Within r²SCAN, Ba2CdRuO6 (space group C2/m) is found to have a Bader partial charge averaged over Ba sites of 1.61 e, a Bader partial charge averaged over Cd sites of 1.37 e, a Bader partial charge averaged over Ru sites of 2.24 e and a Bader partial charge averaged over O sites of -1.14 e.
A Sb-for-Cr substitution in tetragonal CrGaAl2 (space group I4/mmm, no. 139) (1/8 substitution) was studied in r²SCAN, where its D(E) averaged from about 0.4 eV below to about 0.4 eV above EF equals 0.314 states/eV per atom, its spin polarization P close to the Fermi level equals -0.14 %, its total spin magnetic moment of the cell equals 2.89 Bohr magnetons and its maximum spin magnetic moment on a single atom equals 3.103 Bohr magnetons.
orthorhombic ordered RhAl1.5In1.5 (space group Pmc21, no. 26) (external pressure of 6 GPa) was studied in r²SCAN, where its unit cell dimension a equals 7.883 angstrom, its lattice constant b equals 5.076 angstrom, its c equals 6.962 angstrom, its crystal density equals 7.525 g cm⁻³, its average nearest-neighbor distance equals 2.565 angstrom and its minimum distance from In to its nearest neighbors equals 2.667 angstrom.
tetragonal Zr2SiAsTe2 (space group P-4m2, no. 115) was studied in r2SCAN+rVV10, where its Vzz(As) equals -17.3 ×10²¹ V/m², its (Vxx − Vyy)/Vzz at the As site equals 0.00, its abs(CQ) for As equals 130 MHz, its As NQR frequency ν_NQR (highest line) equals 64.9 MHz, its Vzz(Te) equals -3.19 ×10²¹ V/m² and its (Vxx − Vyy)/Vzz at the Te site equals 0.67.
Within r²SCAN, tetragonal K3AmF8 (space group I4/mmm, no. 139) is found to have a V/N of 16.9 Å3/atom.
Within r²SCAN, orthorhombic Ba2Rh5Si4 (space group Fmmm, no. 69) is found to have a mean Ba Bader volume of 24.0 Å3, a mean Rh Bader volume of 20.4 Å3 and a mean Si Bader volume of 14.3 Å3.
triclinic LiSrAl3N4 (space group P-1, no. 2) was studied in r²SCAN, where its electron density-of-states effective mass equals 0.59 m_e, its Nc at room temperature equals 1.1e+19 per cm³, its spacing of the two lowest CBs equals 0.05 eV, its effective hole mass equals 1.3 m_e, its m*_DOS,h equals 2.0 m_e and its NV (300 K) equals 7.1e+19 per cm³.
Holes in LaPO4 (space group P21/c) was studied in HSE06 with spin–orbit coupling, where its Seebeck coefficient α for a doping density of 1e+18/cm³ at room temperature equals 650 uV/K, its Seebeck coefficient α for a doping density of 1e+19/cm³ at room temperature equals 453 uV/K, its Seebeck coefficient α for a doping density of 1e+20/cm³ at room temperature equals 264 uV/K and its Seebeck coefficient α for a doping density of 1e+21/cm³ at room temperature equals 119 uV/K.
3R-MoSe2 (space group R3m, no. 160) was studied in r2SCAN and r2SCAN+rVV10, where its highest polar longitudinal optical phonon frequency equals 354 1/cm.
a-Sb-Te-Ge-S (26 at.% Te, 24 at.% Ge and 22 at.% S, balance Sb) was studied in r²SCAN (remark: a learned potential made the glass), where its low-frequency dielectric constant equals 27.023.
Within r2SCAN+rVV10, monoclinic Cs5RbH6 (space group C2/m, no. 12) is found to have an E above hull of 8 meV/atom, an E_coh of 1.85 eV atom⁻¹ and a crystal density of 3.46 g cm⁻³.
Sr(0001) [P63/mmc] deposited on Al(111) [Fm-3m] was studied in r2SCAN+rVV10, where its work per unit area to separate the interface into two free surfaces equals 1.48 J m-2, its shortest nearest-neighbor distance across the interface equals 3.13 angstrom and its work function of Sr minus that of Al equals -1.33 eV.
Within OFR2, rhombohedral ZnMn2TiO6 (space group R3, no. 146) is found to have a maximum spin magnetic moment on a single atom of 4.089 Bohr magnetons.
the CuGaS2(110) [I-42d]/AlP(110) [F-43m] heterojunction was studied in r2SCAN+rVV10 with HSE06 band edges, where its valence band discontinuity ΔEv (positive if higher in CuGaS2) equals 0.28 eV.
HfTiS4 (space group C2/m) was studied in r2SCAN+rVV10, where its modulus of rigidity equals 28.5 GPa, its Young's modulus (Y) equals 69.2 GPa, its Poisson ratio equals 0.21, its crystal density equals 4.70 g cm⁻³, its bulk modulus equals 31.0 GPa and its Ranganathan–Ostoja-Starzewski anisotropy index equals 4.9.
Within r²SCAN, monoclinic La2AuP2O (space group C2/m, no. 12) is found to have a Bader partial charge averaged over La sites of 1.86 e, a Bader partial charge averaged over Au sites of -0.51 e, a Bader partial charge averaged over P sites of -0.93 e and a Bader partial charge averaged over O sites of -1.35 e.
Within r²SCAN, the tetragonal Ta2OsSi(001) surface (space group P42/n, no. 86) is found to have a surface energy γ of 2.67 J m-2.
Within r2SCAN+rVV10 shifted to the HSE06 gap, Cs3RbAu2Sb2 (space group Pm) is found to have a calculated onset–gap separation (E_onset − E_gap) of 0.19 eV, an absorption threshold for vertical transitions at α = 10 μm⁻¹ of 2.15 eV, a linear absorption coefficient (direct transitions, 589 nm) of 7.3 per μm and an ideal PCE at 0.5 μm absorber thickness (direct transitions only) of 24.4 %.
trigonal CsLiZrF6 (space group P-31c, no. 163) was studied in TPSS (remark: doubtful: it includes the strain energy of another functional's geometry), where its energy relative to the ordered P312 structure equals -0.145 meV/atom.
orthorhombic BaLa2In2Se7 (space group Pbam, no. 55) was studied in r2SCAN+rVV10, where its energy separation ΔE to the next valence band equals 0.04 eV.
K2CsNbO4 (space group I-4) was studied in GGA-PBEsol, where its crystal density equals 3.321 g cm⁻³, its average nearest-neighbor distance equals 2.186 angstrom, its unit cell dimension a equals 5.678 angstrom, its c equals 11.41 angstrom and its mean bond length between the Cs site and its 4 nearest neighbours equals 2.857 angstrom.
Within r²SCAN, the monoclinic Ba3Ru2O6(O2)3(001) surface (space group C2/m, no. 12) is found to have a surface ionization energy of 3.42 eV.
Within r2SCAN shifted to the HSE06 gap, monoclinic MgNb2Rh3Sb3 (space group Cc, no. 9) is found to have a long-wavelength refractive index of 4.02, a high-frequency dielectric constant of 16.2, a refractive index at 589 nm of 5.46, a zero-frequency electronic birefringence Δn(0) of 0.012, a refractive-index anisotropy at 589 nm of 0.235 and an absorption threshold for vertical transitions at α = 1 μm⁻¹ of 1.74 eV.
Within r2SCAN+rVV10, orthorhombic Tl3Br2Cl (space group Immm, no. 71) is found to have a mean Tl Bader volume of 32.6 Å3, a mean Br Bader volume of 38.6 Å3 and a mean Cl Bader volume of 32.9 Å3.
Within r2SCAN+rVV10, rhombohedral Zn2In2S5 (space group R3m, no. 160) is found to have an electron density-of-states effective mass of 0.17 m_e, a Nc at room temperature of 1.8e+18 per cm³, a spacing of the two lowest CBs of 0.94 eV, an effective hole mass of 0.88 m_e, a m*_DOS,h of 2.2 m_e and a NV (300 K) of 8.1e+19 per cm³.
Within r2SCAN shifted to the HSE06 gap, monoclinic Bi(TeO3)F (space group P21/m, no. 11) is found to have a refractive index at 589 nm for light polarized along a of 1.85, a refractive index n for 589 nm light polarised normal to (001) of 2.02 and a nb(589 nm) of 2.04.
CaMgBi2 (space group P4/nmm) was studied in optPBE-vdW, where its V/N equals 30.4 Å3/atom.
Within r²SCAN, orthorhombic RbH3Te (space group Pnnm, no. 58) is found to have an E above hull of 24 meV/atom, an E_coh of 2.39 eV atom⁻¹, a crystal density of 3.32 g cm⁻³ and a heat of formation with spin-orbit effects included of -0.384 eV atom⁻¹.
γ-InSe (space group R3m) was studied in r2SCAN with spin–orbit coupling (remark: The undoped crystal's own electrons and holes change the coefficient by 10 μV/K or more up to 10¹⁸ per cm³ at 900 K, and the second set's often at heavier doping and lower temperature too. Those values hang on the gap, and on giving electrons and holes the same relaxation time. r2SCAN usually makes a gap too narrow. HSE06 gives these bands a gap of 1.13 eV), where its undoped Seebeck coefficient at 600 K in the density-of-states scattering model equals -670 uV/K and its undoped Seebeck coefficient at 900 K in the density-of-states scattering model equals -457 uV/K.
Within r2SCAN+rVV10 with HSE06 band edges, antisite S on the In sublattice in orthorhombic InSbS3 (space group Pnma, no. 62) (defect formation energy minimized over growth conditions) is found to have a formation energy with the Fermi level at midgap of 1.19 eV.
monoclinic AcCoAsO6 (space group C2, no. 5) was studied in r2SCAN+U shifted to the HSE06 gap, where its absorption threshold for vertical transitions at α = 1 μm⁻¹ equals 3.07 eV, its calculated onset–gap separation (E_onset − E_gap) equals 0.04 eV, its absorption threshold for vertical transitions at α = 10 μm⁻¹ equals 3.56 eV, its linear absorption coefficient (direct transitions, 589 nm) equals 0.00 per μm and its ideal PCE at 0.5 μm absorber thickness (direct transitions only) equals 3.7 %.
Within r2SCAN+U+rVV10, tetragonal Tl2MoOF5 (space group I4mm, no. 107) is found to have an electron density-of-states effective mass of 3.8 m_e, a Nc at room temperature of 1.9e+20 per cm³, an energy distance to the next-lowest conduction band with the same spin orientation of 0.00 eV, a separation between the spin-up and spin-down conduction band minima of 0.60 eV, an effective hole mass of 19 m_e and a m*_DOS,h of 15 m_e.